Computed values

Compound	Space group	Case	Method	Formation energy of a pair of neighbouring anti-site defects [eV]
MnTe2O5	Pbcn	Mn and Te on each other's sites, charge: 0	r²SCAN+U	1.88
orthorhombic AlAu$_2$	Pnma, no. 62	Al_Au–Au_Al double antisite, charge: 0	DFT-r2SCAN	1.05